Calculated properties

Task: estimate the r²SCAN result for monoclinic ZnNi8Co2 in C2/m.
Answer: d ln μ/d ln V of the magnetic moment μ 0.77 and bulk modulus 206 GPa

Q: What does r²SCAN give for VFeP in Pnma?
A: The d ln μ/d ln V of the magnetic moment μ is 11.9 and the bulk modulus is 222 GPa.